Calculated properties

PET-MAD-S 1.6 (machine-learned potential) predicts that zincite (zinc oxide) (-2.25% biaxial (10-10) strain at constant perpendicular cell length) has an energy difference ΔE with respect to the unstrained lattice of 12.43 meV atom⁻¹ and a mean in-plane stress σ∥ (positive = tensile) of -7.786 GPa. PET-OMAD-S (machine-learned potential) gives chalcopyrite silver indium sulfide [I-42d] (+2.25% biaxial (001) strain at constant perpendicular cell length) an energy difference ΔE with respect to the unstrained lattice of 9.089 meV atom⁻¹ and a mean in-plane stress σ∥ (positive = tensile) of 2.558 GPa. HSE06 hybrid DFT predicts that Y7Ni2TeSe [Imm2] (+0.5% uniaxial strain along [001]) has an energy difference ΔE with respect to the unstrained lattice of 0.156 meV atom⁻¹ and a uniaxial stress σ (positive in tension) of 0.342 GPa. r2SCAN+D3(BJ) predicts that LaF2I [R-3m] (+3% biaxial strain in the (0001) plane, other dimensions held) has an energy difference ΔE with respect to the unstrained lattice of 18.05 meV atom⁻¹ and a mean in-plane stress σ∥ (positive = tensile) of 4.335 GPa. PET-MAD-S 1.6 (machine-learned potential) predicts that monoclinic ordered PbS0.2Se0.8 [C2/m] ((001) biaxial strain, ε = -1%) has an energy difference ΔE with respect to the unstrained lattice of 1.507 meV atom⁻¹ and a mean in-plane stress σ∥ (positive = tensile) of -0.840 GPa. SevenNet-l3i5+D3(BJ) (machine-learned potential) predicts that rhombohedral CdGaSbS [R3m] ((11-20) biaxial strain, ε = +1.5%) has an energy difference ΔE with respect to the unstrained lattice of 2.637 meV atom⁻¹ and a mean in-plane stress σ∥ (positive = tensile) of 1.054 GPa. DFT-LDA gives scheelite-type NaO4I [I41/a] ((001) biaxial strain, ε = -1%) an energy difference ΔE with respect to the unstrained lattice of 0.785 meV atom⁻¹ and a mean in-plane stress σ∥ (positive = tensile) of -1.007 GPa. r2SCAN meta-GGA predicts that tetragonal BaMgAsBr [P4/nmm] ((110) biaxial strain, ε = -2%) has an energy difference ΔE with respect to the unstrained lattice of 5.676 meV atom⁻¹ and a mean in-plane stress σ∥ (positive = tensile) of -1.593 GPa. r2SCAN meta-GGA predicts that tetragonal Y2NbVO8 [I-4m2] ((110) biaxial strain, ε = +0.5%) has an energy difference ΔE with respect to the unstrained lattice of 0.333 meV atom⁻¹ and a mean in-plane stress σ∥ (positive = tensile) of 0.893 GPa. MACE-MPA-0 (machine-learned potential) predicts that orthorhombic Ag10PtAu [Fmmm] (+3% biaxial (100) strain at constant perpendicular cell length) has an energy difference ΔE with respect to the unstrained lattice of 18.59 meV atom⁻¹ and a mean in-plane stress σ∥ (positive = tensile) of 5.085 GPa. PET-OMat-S (machine-learned potential) predicts that monoclinic AgMnO2 [C2/m] (+2% biaxial (100) strain at constant perpendicular cell length) (remark: not the ground state) has an energy difference ΔE with respect to the unstrained lattice of 10.28 meV atom⁻¹ and a mean in-plane stress σ∥ (positive = tensile) of 5.999 GPa. r2SCAN meta-GGA gives CaMg5As4 [P-3m1] (-4.5% biaxial strain in the (10-10) plane) an energy difference ΔE with respect to the unstrained lattice of 32.16 meV atom⁻¹ and a mean in-plane stress σ∥ (positive = tensile) of -5.502 GPa.